cubic CaGeO₃ perovskite was studied in DFT (LDA), where its cell volume V equals 50.76 Å³ and its number of formula units Z equals 1. ordered InP₀.₅As₀.₂₅Sb₀.₂₅ [I4̄2m, tetragonal] was studied in r²SCAN+rVV10, where its cell volume V (16 atoms) equals 452.0 Å³ and its volume per atom equals 28.25 Å³. Au₂TlKTe₂ [C2/m, monoclinic] was studied in DFT (r2SCAN), where its cell volume V (Z = 2) equals 370.3 Å³ and its volume per atom equals 30.86 Å³. Within DFT (LDA), scheelite-type VYO₄ is found to have a cell volume V (Z = 4) of 270.3 Å³. Within SevenNet-0 (machine-learned potential), Sr3CaAl4O10 [P1] is found to have a cell volume V of 228.9 Å³ and a number of atoms in the cell of 18. Ag2Al2SSe3 [C2] was studied in DFT (r2SCAN), where its cell volume V equals 377.9 Å³ and its number of formula units Z equals 2. MoS₃ [P4/ncc, tetragonal] was studied in rVV10, where its cell volume V (16 atoms) equals 391.6 Å³. Within DFT (LDA), B2 CoAl [Pm-3m] is found to have a cell volume V (Z = 1) of 21.68 Å³ and a volume per atom of 10.84 Å³. IrPdO₄ [P2/m, monoclinic] was studied in DFT (r2SCAN), where its cell volume V equals 64.02 Å³ and its number of atoms in the cell equals 6. Cd₃PbS₄ [R3m, rhombohedral] was studied in MACE-MPA-0 (machine-learned potential), where its cell volume V (hexagonal axes, 24 atoms) equals 681.6 Å³. Within HISS, Hf4GaSi [I422] is found to have a cell volume V of 230.4 Å³, a number of atoms in the cell of 12 and a volume per atom of 19.20 Å³. Within BLYP, CsTa₃O₁₂Se₂ [P3̄m1, trigonal] is found to have a cell volume V of 309.1 Å³, a number of formula units Z of 1 and a volume per atom of 17.17 Å³. Within DFT (r2SCAN), BiSnNi₂ [P3m1, trigonal] is found to have a cell volume V of 289.2 Å³, a number of atoms in the cell of 16 and a volume per atom of 18.07 Å³. Within SevenNet-0 (machine-learned potential), MgGeO₂ [R3̄m, rhombohedral] is found to have a cell volume V (hexagonal axes, Z = 3) of 133.4 Å³. Within rev-vdW-DF2, monoclinic GeP [C2/m] is found to have a cell volume V of 501.8 Å³, a number of atoms in the cell of 24 and a volume per atom of 20.91 Å³. Within r²SCAN+rVV10, PuPbK₂Te₄ [P2/m, monoclinic] is found to have a cell volume V of 293.9 Å³ and a number of atoms in the cell of 8. Within DFT (r2SCAN), SnNa₂B₃ [R3̄m, rhombohedral] is found to have a cell volume V (hexagonal axes, 36 atoms) of 618.8 Å³. Within DFT (r2SCAN), defect chalcopyrite In₂ZnTe₄ is found to have a cell volume V (Z = 2) of 480.6 Å³. Within revPBE+D3(BJ), ordered In₀.₅Ga₀.₅P₀.₅As₀.₅ [Cm, monoclinic] is found to have a cell volume V of 381.0 Å³ and a number of atoms in the cell of 16. ZrMgSc₄ [C2/m, monoclinic] was studied in DFT (r2SCAN), where its cell volume V (Z = 2) equals 291.2 Å³. Within DFT (r2SCAN), Ru₃LaB₂ [P6/mmm, hexagonal] is found to have a cell volume V of 81.42 Å³ and a number of formula units Z of 1. Within DFT (PBEsol), rock-salt SrTe [Fm-3m] is found to have a cell volume V of 288.3 Å³ and a number of formula units Z of 4. Within DFT (r2SCAN), Fe2Rh5Pt [I4/mmm] is found to have a cell volume V (16 atoms) of 219.0 Å³ and a volume per atom of 13.69 Å³. NiHfGe₂ [Pmn2₁, orthorhombic] was studied in DFT (r2SCAN), where its cell volume V equals 128.1 Å³ and its number of formula units Z equals 2. Ga₄Mg₂Ca [I4/mmm, tetragonal] was studied in DFT (r2SCAN), where its cell volume V (14 atoms) equals 279.6 Å³ and its volume per atom equals 19.97 Å³. Within DFT (r2SCAN), La₅N₄ [I4/m, tetragonal] is found to have a cell volume V (Z = 2) of 373.0 Å³. Within MS-PBEl, Ir₃CoNb₂ [R3̄m, rhombohedral] (remark: doubtful) is found to have a cell volume V (hexagonal axes) of 268.1 Å³ and a number of atoms in the cell of 18. Ti3CoPd2Ge3 [Amm2] was studied in DFT (r2SCAN), where its cell volume V equals 267.3 Å³, its number of formula units Z equals 2 and its volume per atom equals 14.85 Å³. Within DFT (r2SCAN), BeLi₂SiSe₄ [I4̄, tetragonal] is found to have a cell volume V (16 atoms) of 337.0 Å³. AlKF₄ [I4̄m2, tetragonal] was studied in PET-MAD-S 1.6 (machine-learned potential), where its cell volume V (Z = 2) equals 183.2 Å³ and its volume per atom equals 15.27 Å³. Within DFT (PBEsol), Sr2RuSnO6 [I4/m] is found to have a cell volume V of 253.4 Å³ and a number of formula units Z of 2. Within MS-PBEl, β-ZrBaP₂O₈ is found to have a cell volume V (12 atoms) of 187.9 Å³ and a volume per atom of 15.66 Å³.